Calculated properties

According to r²SCAN+rVV10, ZrSe5 in Cmcm has an E_exfol of 16.8 meV/Å^2, an exfoliation energy E_exf of 64 meV/atom, a monolayer WF of 5.16 eV, a geometric thickness of one layer (without vdW radii) of 5.26 angstrom and a bulk layer spacing d of 6.90 angstrom. According to r²SCAN+rVV10, SnAgH2F8 in P-1 has an E_exfol of 16.0 meV/Å^2, an exfoliation energy E_exf of 43 meV/atom and an ionization potential (IP) of the isolated layer of 9.44 eV. According to r²SCAN+rVV10, ScPu2Br6 in C2/m has an E_exfol of 12.7 meV/Å^2, an exfoliation energy E_exf of 56 meV/atom and an exfoliation energy relative to a lower-energy bulk stacking of 12.9 meV/Å^2. At the r²SCAN+rVV10 level, CuMgTeSe3O10 in P1 shows an E_exfol of 33.6 meV/Å^2 and an exfoliation energy without dispersion correction of 17.3 meV/Å^2. At the r²SCAN+rVV10 level, ZrSe2S in P2_1/m shows an E_exfol of 21.3 meV/Å^2, an exfoliation energy E_exf of 52 meV/atom, an ionization potential (IP) of the isolated layer of 5.89 eV and an electron affinity of the monolayer of 4.93 eV. At the r²SCAN+rVV10 level, PdSe2 in P2_1/c shows an E_exfol of 26.7 meV/Å^2, an exfoliation energy E_exf of 150 meV/atom, an ionization potential (IP) of the isolated layer of 5.61 eV and an electron affinity of the monolayer of 4.00 eV. At the r²SCAN+rVV10 level, CeAs2O6F2 in P-3m1 shows an E_exfol of 19.7 meV/Å^2, an exfoliation energy E_exf of 56 meV/atom, an ionization potential (IP) of the isolated layer of 8.69 eV, an electron affinity of the monolayer of 6.62 eV and a geometric thickness of one layer (without vdW radii) of 6.77 angstrom. According to r²SCAN+rVV10, MnH2C6O4S in C2/c has an E_exfol of 10.8 meV/Å^2, an exfoliation energy E_exf of 10 meV/atom, an ionization potential (IP) of the isolated layer of 4.34 eV and an electron affinity of the monolayer of 2.02 eV. At the r²SCAN+rVV10 level, CrSbS4 in C2/m shows an E_exfol of 17.4 meV/Å^2, an exfoliation energy E_exf of 63 meV/atom and an exfoliation energy relative to a lower-energy bulk stacking of 17.7 meV/Å^2. At the r²SCAN+rVV10 level, Bi2Se2S in R-3m shows an E_exfol of 18.0 meV/Å^2, an exfoliation energy E_exf of 52 meV/atom and an ionization potential (IP) of the isolated layer of 6.23 eV. According to r²SCAN+rVV10, In2SeS2 in P-3m1 has an E_exfol of 16.5 meV/Å^2, an exfoliation energy E_exf of 42 meV/atom, an exfoliation energy relative to a lower-energy bulk stacking of 17.5 meV/Å^2 and an ionization potential (IP) of the isolated layer of 6.91 eV.